Simulation summary

Within DFT-PBEsol, InAl4SbAs4 (Imm2) (+1.5% biaxial strain in the (001) plane) (remark: doubtful) is found to have a mean electronic relative permittivity of 11.19 and a long-wavelength refractive index (mean over directions) of 3.346.
a film of cubic TaIr₃(100) on tetragonal ZnAl₂Se₄(100) was studied in r2SCAN+rVV10, where its shortest distance across equals 2.39 Å and its interface dipole equals -1.04 eV.
monolayer GaTe on Ta2Se was studied in r2SCAN+rVV10, where its unrelaxed work of separation equals 0.291 J/m², its spacing equals 3.499 Å, its work function of the contact equals 3.760 eV and its change of vacuum level on adding the sheet equals 0.122 eV.
Within DFT (r2SCAN), CaZrAs (P4/nmm) is found to have a mean Bader charge (Ca) of 1.36 e, a mean Bader charge (Zr) of 0.59 e and a mean Bader charge (As) of -1.95 e.
Within r2SCAN+rVV10, the (110) surface plane of Ba₂AgO₃ (Immm) (alternative termination) is found to have a surface energy of 0.76 J/m².
Within DFT (r2SCAN), Rb₂Cd₂PBi (P4mm) is found to have a shear modulus (Hill average) of 13.26 GPa, a Young's modulus (Hill average) of 33.51 GPa, an elastic constant C11 of 52.93 GPa, an elastic constant C12 of 11.81 GPa and an elastic constant C13 of 13.56 GPa.
LiP (P21/c) was studied in diffusion Monte Carlo on cohesion (with LDA's fixed nodes), where its cohesive energy by diffusion Monte Carlo equals 3.07 eV per atom.
SrMgSi (Pnma) (600 K) was studied in DFT (r2SCAN), where its lattice thermal conductivity (a) equals 1.8 W/(m K), its lattice thermal conductivity (b) equals 2.3 W/(m K) and its lattice thermal conductivity (c) equals 1.4 W/(m K).
Sr vacancy in Ra2SrSe3 (P-3m1) was studied in r2SCAN+rVV10 with HSE06 band edges, where its unpaired electrons (charge -1) equals 1 and its unpaired electrons (charge -2) equals 0.00.
Within r2SCAN+SOC, HfTaFe (I4mm) is found to have an orbital moments (spins along c, Ta) of -0.023 μB, an orbital moments (spins along c, Fe) of 0.026 μB and an orbital moments (spins along [110], Fe) of 0.039 μB.
Within DFT (r2SCAN), krutaite (CuSe₂) is found to have an absorption of a small sphere in water (400 to 700 nm) of 14 μm²/μm³ and an absorption of a small sphere in water (700 to 1350 nm) of 17 μm²/μm³.
Carbon incorporated on the nitrogen sublattice in InN was studied in r2SCAN with HSE06 band edges (remark: further charges may be stable), where its unpaired electrons (charge 0) equals 1.
Within r2SCAN+SOC, tetragonal chalcocite (Cu₂S) (remark: The undoped crystal's own electrons and holes change the coefficient by 10 μV/K or more up to 10¹⁹ per cm³ at 900 K, and the second set's often at heavier doping and lower temperature too. Those values, of which some even have their sign reversed, hang on the gap, and on giving electrons and holes the same relaxation time. r2SCAN usually makes a gap too narrow) is found to have a undoped Seebeck coefficient with scattering by density of states (600 K) of -707 μV/K and a undoped Seebeck coefficient with scattering by density of states (900 K) of -456 μV/K.
Within PBEsol+SOC, ordered Ta₀.₈Nb₀.₂ (I4/m) is found to have a resistivity at 300 K (a) of 21 μΩ cm and a resistivity at 300 K (c) of 17 μΩ cm.
Ag migration by the interstitial mechanism in HfSiO4 (zircon-type, charge 0, unpaired electrons: 1) was studied in hybrid DFT (HSE06) (remark: this method missed its lab check), where its migration barrier (along [0 0 1]) equals 0.08 eV.
Within PBEsol+SOC, C14H12CoN2O10 (P-1) is found to have a largest spin moment on one atom of 0.987 μB and a largest orbital moment on one atom, in size of 0.051 μB.